Computed values

LiLuNaS4Sb (P2/m, monoclinic); revPBE0; computed smallest direct gap 3.066 eV
Hg6S5Se (P31m, trigonal), on the lattice of Cd6S5Se; B3PW91; computed smallest direct gap 0.731 eV
Ag3AuS2 (Ibam, orthorhombic); MS1; computed smallest direct gap 1.577 eV
KLi2P (Fm-3m, cubic); LDA; computed smallest direct gap 1.983 eV
Cl6GeSr (Fm-3m, cubic); GGA-PBEsol; computed smallest direct gap 1.543 eV
B2GeMgO6 (R-3, rhombohedral); LDA; computed smallest direct gap 4.662 eV
HgNa2Se2 (I4/mmm, tetragonal), -1.6% biaxial strain in the (001) plane; TASK; computed smallest direct gap 2.575 eV
cesium hexafluorozirconate (P-3m1, trigonal); GLLB-SC; computed smallest direct gap 11.49 eV
Ca2Se3Sn (P-3m1, trigonal); M11; computed smallest direct gap 5.944 eV
O6SnTa2 (C2/m, monoclinic), (110) slab, 10.6 Å film; r²SCAN+rVV10 (remark: doubtful: the cells may differ in a second way, such as a distortion that only some of them made, so their differences needn't come from the stated change); computed smallest direct gap 3.078 eV
Hg2Cd5S4Se3 (R3m), on the lattice of Hg2Zn5S4Se3; LDA; computed smallest direct gap 0.225 eV
ordered Sc0.5In0.5N (Pmmn, orthorhombic); DD-r²SCANH; computed smallest direct gap 3.150 eV
carbon diselenide (Cmce, orthorhombic), at 3 GPa; HISS; computed smallest direct gap 2.459 eV
Na2ThF6 (P321), (10-10) surface, 5.2 Å film; GGA-PBEsol; computed smallest direct gap 6.460 eV
TiSi2C3 (P3m1), at 5 GPa; GGA-PBEsol; computed smallest direct gap 1.105 eV
ordered YSc0.5In0.5N2 (Cmmm, orthorhombic), at 2 GPa; mBJ; computed smallest direct gap 1.809 eV
MgO4Sc2 (Cmce, orthorhombic); r²SCAN0; computed smallest direct gap 6.337 eV